At the r²SCAN level, BaNi₅Si₃ in No. 63 shows an Im ε_inter at ħω = 0.5 eV of 67, an Im ε_inter at ħω = 0.75 eV of 48, an Im ε_inter at ħω = 1 eV of 35, an Im ε_inter at ħω = 1.25 eV of 29, an Im ε_inter at ħω = 1.5 eV of 26 and an Im ε_inter at ħω = 2 eV of 18.
At the r²SCAN level, Rh₅Ir₂Pt in No. 139 shows an Im ε_inter at ħω = 0.5 eV of 235, an Im ε_inter at ħω = 0.75 eV of 89, an Im ε_inter at ħω = 1 eV of 59, an Im ε_inter at ħω = 1.25 eV of 49, an Im ε_inter at ħω = 1.5 eV of 44 and an Im ε_inter at ħω = 2 eV of 32.
According to r²SCAN, Ba₂PdPt₄As₃ in No. 115 has an Im ε_inter at ħω = 3 eV of 8.8 and an Im ε_inter at ħω = 5 eV of 7.1.
According to r²SCAN, Th₇Rh₃ in No. 186 has an Im ε_inter at ħω = 3 eV of 12 and an Im ε_inter at ħω = 5 eV of 9.9.
According to r²SCAN, TiTaMoRu in No. 216 has an Im ε_inter at ħω = 0.5 eV of 34, an Im ε_inter at ħω = 0.75 eV of 44, an Im ε_inter at ħω = 1 eV of 38, an Im ε_inter at ħω = 1.25 eV of 18, an Im ε_inter at ħω = 1.5 eV of 24 and an Im ε_inter at ħω = 2 eV of 40.
At the r²SCAN level, Y₃Mg₃RhAu₂ in No. 189 shows an Im ε_inter at ħω = 3 eV of 8.6 and an Im ε_inter at ħω = 5 eV of 4.8.
At the r²SCAN level, NdPdAs in P63/mmc shows an Im ε_inter at ħω = 0.5 eV of 8.1, an Im ε_inter at ħω = 0.75 eV of 2.7, an Im ε_inter at ħω = 1 eV of 2.4, an Im ε_inter at ħω = 1.25 eV of 10, an Im ε_inter at ħω = 1.5 eV of 31 and an Im ε_inter at ħω = 2 eV of 21.
According to r²SCAN, SrLa₂Pd₄Ge₄ in No. 71 has an Im ε_inter at ħω = 3 eV of 8.7 and an Im ε_inter at ħω = 5 eV of 7.0.
According to r²SCAN, UTl₃ in No. 221 has an Im ε_inter at ħω = 3 eV of 9.3 and an Im ε_inter at ħω = 5 eV of 7.8.
According to r²SCAN, Sr2IrAu3Sn4 in P-4m2 has an Im ε_inter at ħω = 3 eV of 10 and an Im ε_inter at ħω = 5 eV of 6.4.
According to r²SCAN, Sr2Pd3Ge in R-3m has an Im ε_inter at ħω = 3 eV of 7.2 and an Im ε_inter at ħω = 5 eV of 5.9.
According to r²SCAN, YZrAg₆ in No. 25 has an Im ε_inter at ħω = 0.5 eV of 81, an Im ε_inter at ħω = 0.75 eV of 48, an Im ε_inter at ħω = 1 eV of 30, an Im ε_inter at ħω = 1.25 eV of 19, an Im ε_inter at ħω = 1.5 eV of 17 and an Im ε_inter at ħω = 2 eV of 16.